DFT results

When tetragonal BaNi2Ga2 in I4/mmm, No. 139 is calculated with vdW-DF2, the conventional cell volume is 220.0 Å³ and the number of formula units Z is 2. When Sr2PdLi in P4/mmm is calculated with DFT (r2SCAN), the conventional cell volume is 124.1 Å³ and the number of atoms in the cell is 4. We ran r²SCAN+rVV10 on orthorhombic Co2Se2ICl in Pmm2, No. 25 and found that its conventional cell volume (6 atoms) is 128.5 Å³. When tetragonal LaIn2Al in P4/mmm, No. 123 is calculated with DFT (r2SCAN), the conventional cell volume (4 atoms) is 101.8 Å³.